Computed values

Formula  Method  Result
Ag2O(100) with a SrTe(100) overlayer, fit 2  r2SCAN+rVV10  shortest distance across 2.32 Å; interface dipole -1.23 eV
BP(100) with a ScAlN2(010) [wurtzite (10-10)] overlayer  r2SCAN+rVV10  shortest distance across 1.44 Å; interface dipole -4.00 eV
TiO2(100) (P42/mnm) with a Bi2Se3O10(11-1) overlayer  r2SCAN+rVV10  shortest distance across 2.02 Å
Ge(111) with a Hf2S(0001) overlayer  r2SCAN+rVV10  shortest distance across 2.65 Å; interface dipole -0.69 eV
AgLaOS(001) with a Ti2AlC(0001) overlayer  r2SCAN+rVV10  shortest distance across 2.40 Å; interface dipole 2.39 eV
P42/mnm RuO2(101) on P42/mnm MgF2(101), fit 2  r2SCAN+rVV10  shortest distance across 2.07 Å; interface dipole -0.426 eV
AlGa3N4(010) [wurtzite (11-20)] with a NbP(001) overlayer  r2SCAN+rVV10  shortest distance across 2.20 Å
SnO2(100) with a Hf2Ge(211) overlayer  r2SCAN+rVV10  shortest distance across 1.95 Å; interface dipole -1.63 eV